First-principles data

W3Ru (Pm-3n), on the lattice of Ta3Ru / DFT (r2SCAN) / mean distance to the closest neighbouring atom: 2.646 angstrom / W-site bond length averaged over the 14 nearest neighbours: 2.987 angstrom